DFT results

With EAM (force field), we obtain for Cu (Fm-3m) a volume of the unit cell (4 atoms) of 47.24 Å³.

Calculations on Cu2HgCl3I (P1, No. 1) with PBEsol yield a cell volume V (7 atoms) of 179.9 Å³.

Calculations on MgMn3Mo4O16 (C2/m, No. 12) with r2SCAN+U yield a volume of the unit cell of 665.3 Å³, a number of atoms in the cell of 48 and a volume per atom of 13.86 Å³.

With PBEsol, we obtain for PtGeSi (I-4m2, No. 119) a volume of the unit cell (6 atoms) of 100.2 Å³.

Calculations on Ca5V3O12 (Pnma, No. 62) with r2SCAN+U yield a conventional cell volume (80 atoms) of 1126 Å³ and a volume per atom of 14.07 Å³.

Calculations on InCu3O2 (P2) with MACE-MPA-0 (machine-learned potential) yield a volume of the unit cell (12 atoms) of 186.5 Å³.

Calculations on ScOF (R-3m) with PBEsol yield a unit cell volume (hexagonal axes) of 193.5 Å³ and a number of formula units Z of 6.

With r2SCAN, we obtain for Y4CuS3 (I4/mmm, No. 139) a unit-cell volume of 346.7 Å³ and a number of formula units Z of 2.

With PBEsol, we obtain for AgAl3 (P4/mmm) a cell volume of 65.17 Å³ and a number of formula units Z of 1.

With r2SCAN, we obtain for LaScMg2Ag4 (R-3m, No. 166) a volume of the conventional unit cell (hexagonal axes) of 516.2 Å³ and a number of formula units Z of 3.

With r2SCAN, we obtain for Pt2Ge3 (Pnma, No. 62) a unit cell volume (Z = 4) of 352.0 Å³ and a volume per atom of 17.60 Å³.

With r2SCAN+U, we obtain for KFeF4 (Pnma, No. 62) a cell volume V (48 atoms) of 723.8 Å³.

Calculations on TaP2 (P6/mmm, No. 191) with PET-OMAD-S (machine-learned potential) (remark: doubtful: it relaxed to a cell whose proportions differ from the given one's by over 8%) yield a conventional cell volume (Z = 1) of 43.16 Å³.

Calculations on Zn2SeS (Pna2_1, No. 33) with r2SCAN yield a conventional cell volume (16 atoms) of 337.8 Å³ and a volume per atom of 21.11 Å³.

With MACE-MPA-0+D3(BJ) (machine-learned potential), we obtain for C3Se8 (P-1, No. 2) (remark: doubtful: it relaxed to a cell whose proportions differ from the given one's by over 8%) a cell volume V of 533.4 Å³, a number of atoms in the cell of 22 and a volume per atom of 24.24 Å³.

Calculations on Ge2Sc2Te5 (Cm, No. 8) with PET-OMat-S (machine-learned potential) yield a unit cell volume (18 atoms) of 531.6 Å³ and a volume per atom of 29.53 Å³.

With r2SCAN+U, we obtain for Ni3O4 (Fd-3m) a unit cell volume of 546.0 Å³ and a number of atoms in the cell of 56.

With r2SCAN, we obtain for Y3Ni8Ga (R3m, No. 160) a unit cell volume (hexagonal axes) of 516.2 Å³ and a number of formula units Z of 3.

With PBE, we obtain for Cs4NiAg2O2 (P4_2/mmc, No. 131) a unit-cell volume of 683.3 Å³ and a number of formula units Z of 2.

With r2SCAN, we obtain for Sr2VO(PO4)2 (Cc, No. 9) a volume of the conventional unit cell (Z = 4) of 674.2 Å³.

With r2SCAN, we obtain for LaYRh (P2_1/c, No. 14) a cell volume V (Z = 4) of 364.6 Å³.

Calculations on Cs6AgAuSe2 (P-6m2, No. 187) with SCAN yield a unit cell volume of 561.0 Å³, a number of atoms in the cell of 10 and a volume per atom of 56.10 Å³.

Calculations on Pd2PtS6 (P-1, No. 2) with HSE06+D3 yield a volume of the conventional unit cell (9 atoms) of 163.5 Å³.

With MACE-MPA-0 (machine-learned potential), we obtain for Hf8NiGe3 (P422, No. 89) a unit cell volume of 229.8 Å³ and a number of formula units Z of 1.

With PBE, we obtain for NbCrSi (P-62m) a conventional cell volume (Z = 3) of 126.5 Å³.

Calculations on Fe2PtAlC (P4/mmm) with r2SCAN (remark: doubtful) yield a unit-cell volume (5 atoms) of 60.68 Å³.

Calculations on PuF3 (P6_3/mmc, No. 194) with PBEsol yield a unit-cell volume of 102.1 Å³ and a number of atoms in the cell of 8.

Calculations on PdPtZn2 (P4/mmm, No. 123) with PBEsol yield a unit cell volume of 55.28 Å³ and a number of atoms in the cell of 4.

With PET-OMAD-S (machine-learned potential), we obtain for Nb2C (P-3m1, No. 164) a volume of the conventional unit cell (3 atoms) of 41.49 Å³.

Calculations on zincblende CdS (F-43m, No. 216) with PBE yield a volume of the unit cell of 208.4 Å³ and a number of formula units Z of 4.

With LDA, we obtain for RbCaRhF6 (F-43m) a conventional cell volume of 462.7 Å³ and a number of atoms in the cell of 36.

With PBE+D3, we obtain for orthorhombic BiNbO4 a unit-cell volume (Z = 4) of 336.2 Å³ and a volume per atom of 14.01 Å³.